Computed values

## BaZnOSe in Cmcm, no. 63
r2SCAN results
vibrational entropy (50 K): 17.6 J/(mol K)
vibrational entropy (100 K): 52.0 J/(mol K)
vibrational entropy (200 K): 104.4 J/(mol K)
vibrational entropy (298 K): 140.0 J/(mol K)
vibrational entropy (600 K): 206.4 J/(mol K)
vibrational entropy (1000 K): 256.8 J/(mol K)

## MnSiO$_3$ in Pbcn, no. 60
r²SCAN+U results
vibrational entropy (50 K): 5.5 J/(mol K)
vibrational entropy (100 K): 21.0 J/(mol K)
vibrational entropy (200 K): 56.0 J/(mol K)
vibrational entropy (298 K): 86.5 J/(mol K)
vibrational entropy (600 K): 155.5 J/(mol K)
vibrational entropy (1000 K): 214.5 J/(mol K)
expt.: MnSiO3 (rhodonite, P-1): standard entropy 102.5 J/(mol K) (298.15 K)

## MoCoB in Pnma
r2SCAN results
vibrational entropy (50 K): 1.2 J/(mol K)
vibrational entropy (100 K): 10.2 J/(mol K)
vibrational entropy (200 K): 34.5 J/(mol K)
vibrational entropy (298 K): 56.1 J/(mol K)
vibrational entropy (600 K): 102.0 J/(mol K)
vibrational entropy (1000 K): 138.9 J/(mol K)

## Ba$_4$Ga$_2$Te$_2$S$_5$ in P4/mbm, no. 127
r²SCAN+rVV10 results
vibrational entropy (50 K): 70 J/(mol K)
vibrational entropy (100 K): 192 J/(mol K)
vibrational entropy (200 K): 373 J/(mol K)
vibrational entropy (298 K): 493 J/(mol K)
vibrational entropy (600 K): 712 J/(mol K)
vibrational entropy (1000 K): 876 J/(mol K)

## WCoP$_2$ in P6$_3$/mmc, no. 194
r2SCAN results
vibrational entropy (50 K): 4.8 J/(mol K)
vibrational entropy (100 K): 22.4 J/(mol K)
vibrational entropy (200 K): 62.0 J/(mol K)
vibrational entropy (298 K): 94.0 J/(mol K)
vibrational entropy (600 K): 158.4 J/(mol K)
vibrational entropy (1000 K): 208.0 J/(mol K)

## Ba(O2)F3 in P-1
r²SCAN+rVV10 results
vibrational entropy (50 K): 23.4 J/(mol K)
vibrational entropy (100 K): 66.0 J/(mol K)
vibrational entropy (200 K): 138.0 J/(mol K)
vibrational entropy (298 K): 187.8 J/(mol K)
vibrational entropy (600 K): 283.2 J/(mol K)
vibrational entropy (1000 K): 356.4 J/(mol K)

## LaScF$_6$ in Fm$\bar{3}$m, no. 225
r2SCAN results
vibrational entropy (50 K): 36.8 J/(mol K)
vibrational entropy (100 K): 93.6 J/(mol K)
vibrational entropy (200 K): 184.0 J/(mol K)
vibrational entropy (298 K): 250.4 J/(mol K)
vibrational entropy (600 K): 380.0 J/(mol K)
vibrational entropy (1000 K): 479.2 J/(mol K)

## ScSbSe$_3$ in P2$_1$/m, no. 11
r²SCAN+rVV10 results
vibrational entropy (50 K): 24.5 J/(mol K)
vibrational entropy (100 K): 71.5 J/(mol K)
vibrational entropy (200 K): 142.5 J/(mol K)
vibrational entropy (298 K): 189.0 J/(mol K)
vibrational entropy (600 K): 274.0 J/(mol K)
vibrational entropy (1000 K): 337.5 J/(mol K)

## TiSe$_5$ in Cmcm, no. 63
r²SCAN+rVV10 results
vibrational entropy (50 K): 27.6 J/(mol K)
vibrational entropy (100 K): 78.6 J/(mol K)
vibrational entropy (200 K): 159.6 J/(mol K)
vibrational entropy (298 K): 214.8 J/(mol K)
vibrational entropy (600 K): 315.6 J/(mol K)
vibrational entropy (1000 K): 391.8 J/(mol K)

## Ba$_2$VO$_3$F in Pmmn, no. 59
r²SCAN+U results
vibrational entropy (50 K): 16.1 J/(mol K)
vibrational entropy (100 K): 56.0 J/(mol K)
vibrational entropy (200 K): 129.5 J/(mol K)
vibrational entropy (298 K): 185.5 J/(mol K)
vibrational entropy (600 K): 297.5 J/(mol K)
vibrational entropy (1000 K): 384.3 J/(mol K)

## MgBr2 in P-3m1
r²SCAN+rVV10 results
vibrational entropy (50 K): 15.0 J/(mol K)
vibrational entropy (100 K): 42.3 J/(mol K)
vibrational entropy (200 K): 84.0 J/(mol K)
vibrational entropy (298 K): 111.6 J/(mol K)
vibrational entropy (600 K): 162.6 J/(mol K)
vibrational entropy (1000 K): 200.4 J/(mol K)
expt.: standard entropy 28 cal/(mol K) (298 K)

## Zr$_3$Te in I$\bar{4}$, no. 82
r2SCAN results
vibrational entropy (50 K): 14.8 J/(mol K)
vibrational entropy (100 K): 50.8 J/(mol K)
vibrational entropy (200 K): 107.6 J/(mol K)
vibrational entropy (298 K): 144.8 J/(mol K)
vibrational entropy (600 K): 212.8 J/(mol K)
vibrational entropy (1000 K): 263.6 J/(mol K)

## L12 ZrIr$_3$ in Pm$\bar{3}$m, no. 221
r2SCAN results
vibrational entropy (50 K): 10.8 J/(mol K)
vibrational entropy (100 K): 45.2 J/(mol K)
vibrational entropy (200 K): 101.2 J/(mol K)
vibrational entropy (298 K): 138.4 J/(mol K)
vibrational entropy (600 K): 206.4 J/(mol K)
vibrational entropy (1000 K): 256.8 J/(mol K)

## Cd$_3$ZnO$_4$ in Pmn2$_1$, no. 31
r2SCAN results
vibrational entropy (50 K): 31.2 J/(mol K)
vibrational entropy (100 K): 78.4 J/(mol K)
vibrational entropy (200 K): 157.6 J/(mol K)
vibrational entropy (298 K): 220.0 J/(mol K)
vibrational entropy (600 K): 346.4 J/(mol K)
vibrational entropy (1000 K): 445.6 J/(mol K)

## SrPd$_3$O$_4$ in Pm$\bar{3}$n, no. 223
r2SCAN results
vibrational entropy (50 K): 8.8 J/(mol K)
vibrational entropy (100 K): 40.8 J/(mol K)
vibrational entropy (200 K): 110.4 J/(mol K)
vibrational entropy (298 K): 169.6 J/(mol K)
vibrational entropy (600 K): 292.8 J/(mol K)
vibrational entropy (1000 K): 391.2 J/(mol K)

## LiBa$_3$IrO$_6$ in C2/c, no. 15
r2SCAN results
vibrational entropy (50 K): 26 J/(mol K)
vibrational entropy (100 K): 87 J/(mol K)
vibrational entropy (200 K): 199 J/(mol K)
vibrational entropy (298 K): 285 J/(mol K)
vibrational entropy (600 K): 460 J/(mol K)
vibrational entropy (1000 K): 595 J/(mol K)